Calculated properties

Within r2SCAN+rVV10, MgSi24As28 (C2/m, #12) is found to have a unit cell volume of 2395 Å³ and a number of formula units Z of 2.

Within vdW-DF3-opt2, α-V2O5 is found to have a cell volume V of 176.4 Å³, a number of atoms in the cell of 14 and a volume per atom of 12.60 Å³.